{"compound": "TlYHgF6 (thallium yttrium mercury fluoride)", "space_group": "P312", "method": "r2SCAN + spin-orbit coupling", "valence spin splitting [meV]": 6, "conduction spin splitting [meV]": 0.00, "conduction spin splitting coefficient α [eV Å]": 0.07}